Pt3CuAl2 (P3m1) | EAM (force field) (remark: doubtful: it relaxed to a cell whose proportions differ from the given one's by over 8%) | cell volume V (6 atoms) 87.58 Å³
NaAlF4 (C2) | DFT (PBEsol) | cell volume (36 atoms) 493.2 Å³